Within r²SCAN+U, monoclinic FeO5S (No. 15) is found to have a bulk over shear modulus of 1.61, a longitudinal sound speed of 5.70 km/s, a transverse sound speed of 3.32 km/s, a mean sound speed of 3.69 km/s, a Debye temperature of 484 K and a minimum lattice thermal conductivity of 1.3 W/(m K). Within r²SCAN+rVV10, a random alloy of In0.896Ga0.104Se (R3m) is found to have a mixing energy of 4.3 meV/atom, an interaction parameter of 0.092 eV per shared site, a density of 5.43 g/cm³ and a volume above Vegard's law of 0.0 %. Y6PSe3S2 (C2/m) was studied in r2SCAN, where its formation energy equals -2.1 eV/atom. hexagonal W3VSe8 (No. 187) (T/K = 300) was studied in r²SCAN+rVV10, where its frequency below which heat is carried (50%) equals 69 cm-1 and its frequency below which heat is carried (90%) equals 109 cm-1. orthorhombic InMnSr2Te5 (No. 36) was studied in r²SCAN+rVV10, where its states at the Fermi level equals 0.18 per eV per atom. Within r2SCAN, hexagonal CuNiBaSi (No. 187) is found to have a resistivity times mean free path along worst axis of 82.6 ×10⁻¹⁶ Ω m². Within r2SCAN, Rb2BaCr2O8 (R-3m) is found to have a gap slope with pressure of 1.6 meV/GPa, a calculated gap slope with log volume of -0.06 eV, a calculated least direct gap slope with log volume of -0.28 eV and a hydrostatic bulk modulus of 40.5 GPa. I_Se in orthorhombic Ge4Se9 (No. 29) (Wyckoff position 4a (0.15, 0.3, 0.09)) was studied in HSE06, where its emission width at 300 K (hole capture at charge 0) equals 0.46 eV.